Simulation summary

* ZnInAsSe (Pmn21), (010) surface: band alignment in G0W0 (on r2SCAN's bands) surface ionisation energy by G0W0 at the most stable face 5.84 eV, surface electron affinity by G0W0 4.70 eV
* RaBON (11-20) (#161): band alignment in G0W0 (on r2SCAN's bands) surface ionisation energy by G0W0 at the most stable face 3.36 eV, surface electron affinity by G0W0 -0.81 eV
* ordered SiSe1.5S0.5 (001) (#8): band alignment in G0W0 (on r2SCAN's bands) (remark: from the mean of two unlike faces) surface ionisation energy by G0W0 at the most stable face 7.17 eV, surface electron affinity by G0W0 3.35 eV